First-principles data

Q: What does r²SCAN+rVV10 give for tetragonal FeNi2CuN [P4/mmm] (remark: other calculations of this phase find no net moment)?
A: The magnetic moment is 3.25 μB/formula unit.

Q: What does r²SCAN+rVV10 give for SnMoN2 [P2/m]?
A: The total spin moment is 0.00 μB/formula unit.